Calculated properties

GaAuO<sub>2</sub> (space group R-3m), (11-20) slab, outermost layer GaAuO2, subsurface GaAuO2, from the bulk band edges
functional: HSE06
surface IP: 5.1 eV

RuAlSr<sub>4</sub>O<sub>8</sub> (space group Cmmm), (101) slab, outermost layer RuAlSr4O8, subsurface RuAlSr4O8, from the bulk band edges
functional: HSE06
surface IP: 5.2 eV

Rb2TiSi3O9 (space group P63/m), (10-12) surface, ending in O (out of SiO) over O (out of RbO), O, Rb (out of RbO), O, Si, Si (out of SiO) and Rb, from the bulk band edges
functional: r2SCAN
surface IP: 6.3 eV

calcium ferrite (CaFe<sub>2</sub>O<sub>4</sub>), (410) slab
functional: r²SCAN+U+rVV10
surface IP: 4.6 eV

Ti<sub>2</sub>Sc<sub>2</sub>O<sub>7</sub> (space group C2/m), (111) slab
functional: r2SCAN
surface IP: 6.9 eV

C<sub>18</sub>H<sub>10</sub>Cl<sub>8</sub>CuF<sub>4</sub>N<sub>2</sub>S<sub>2</sub> (space group P-1), (10-1) slab, outermost layer H, subsurface Cl, from the bulk band edges
functional: HSE06
surface IP: 6.5 eV

MgSnSe2 (space group Pnma), (001) surface
functional: r²SCAN+rVV10
surface IP: 5.5 eV

CuGd<sub>2</sub>RbS<sub>4</sub> (space group Cmcm), (001) slab, outermost layer half a plane of RbCuS, subsurface S, from the bulk band edges
functional: r2SCAN
surface IP: 4.4 eV

Na<sub>3</sub>Fr<sub>2</sub>I<sub>5</sub> (space group C2/m), (010) slab, film thickness 7.4 Å
functional: r2SCAN
surface IP: 5.4 eV

Cu(IO3)2 (space group P21/m), (001) surface, ending in 2 O over I, from the bulk band edges
functional: r²SCAN+rVV10
surface IP: 5.9 eV

Mo<sub>2</sub>CaSrO<sub>8</sub> (space group I-4m2), (101) slab, outermost layer Ca, subsurface 2 O, from the bulk band edges
functional: HSE06
surface IP: 7.5 eV

InK<sub>5</sub>Se<sub>4</sub> (space group Pbca), (210) slab
functional: r²SCAN+rVV10
surface IP: 3.4 eV